Computed values

ZrNi2Si2 (No. 129); DFT (r2SCAN); states at the Fermi level 0.36 per eV per atom
Ca6GaSb2 (No. 189); r²SCAN+rVV10; states at the Fermi level 0.27 per eV per atom
TaCu4Au5 (No. 123); DFT (r2SCAN); states at the Fermi level 0.36 per eV per atom
ZrCoZnAl (No. 216); DFT (r2SCAN); states at the Fermi level 0.19 per eV per atom
Zr2Cu2P3 (No. 12); DFT (r2SCAN); states at the Fermi level 0.34 per eV per atom
Y2Pd2Ga (No. 71); DFT (r2SCAN); states at the Fermi level 0.53 per eV per atom
Am2ZrTiO6 (No. 87); r²SCAN+U; states at the Fermi level 0.081 per eV per atom
Y5Bi3S (No. 193); r²SCAN+rVV10; states at the Fermi level 0.55 per eV per atom
Sc3Rh4As4 (No. 71); DFT (r2SCAN); states at the Fermi level 0.39 per eV per atom
TaPd9Al2 (No. 123); DFT (r2SCAN); states at the Fermi level 0.35 per eV per atom
AgCuPtO4 (No. 74); r²SCAN+U; states at the Fermi level 0.30 per eV per atom
MgCoSi (No. 129); DFT (r2SCAN); states at the Fermi level 0.39 per eV per atom
TiMn2Ga4 (No. 139); DFT (r2SCAN); states at the Fermi level 0.44 per eV per atom
Ag2AuSnSe4 (No. 121); r²SCAN+rVV10; states at the Fermi level 0.59 per eV per atom
Fe2Ni9Zn (No. 123); DFT (r2SCAN); states at the Fermi level 0.46 per eV per atom
Pd4Sb (No. 87); DFT (r2SCAN); states at the Fermi level 0.46 per eV per atom